First-principles data

Formula; Symmetry; System; Method; Result
Sr₃Rh₂O₇ (strontium rhodium oxide); I4/mmm, tetragonal; -; DFT-r2SCAN; "magnetization 0.16 T; electron spin polarisation at εF -91 %"
Nb₅C₄N; I4/m, tetragonal; -; DFT-r2SCAN; E_f -0.75 eV atom⁻¹
Zn₃WN₄ (zinc tungsten nitride); Pmn2₁, orthorhombic; Wᵢ; r²SCAN with HSE06 band edges; "(3+/2+) charge transition level above the VBM 1.68 eV; (3+/2+) charge transition level below the CBM 2.17 eV; (2+/1+) charge transition level above the VBM 2.14 eV; (2+/1+) charge transition level below the CBM 1.70 eV; (1+/0) charge transition level above the VBM 2.63 eV; donor ionization energy (1+/0) 1.21 eV"
NbMnRuSi (niobium manganese ruthenium silicide); F4̄3m, cubic; -; DFT-r2SCAN; E_f -0.43 eV atom⁻¹